Simulation summary

When Mg3GeTe4 (I-42m) is calculated with GGA-PBEsol, the lowest optical phonon at the zone centre (negative if imaginary) is 39.03 cm⁻¹, the mean electronic relative permittivity is 7.352 and the long-wavelength refractive index (mean over directions) is 2.711. We ran r2SCAN meta-GGA on Ti2Co6B (Fm-3m) (remark: metallic, and in good metals electrons carry most of the heat) and found that its bulk over shear modulus is 2.14, its longitudinal sound speed is 6.87 km/s, its transverse sound speed is 3.68 km/s, its mean sound speed is 4.11 km/s, its Debye temperature is 555 K and its minimum lattice thermal conductivity is 1.6 W/(m K). We ran r2SCAN+rVV10 on I4/mmm NbGa$_{3}$(101) deposited on Pnnm CaBr$_{2}$(010) and found that its shortest distance across is 2.61 Å and its interface dipole is -0.28 eV. We ran r2SCAN+rVV10 with HSE06 band edges on P-6c2 BaTiSi3O9(0001) on P3121 BaZnO2(10-10) and found that its valence offset (film less substrate) is -1.10 eV and its conduction offset (film less substrate) is -0.01 eV.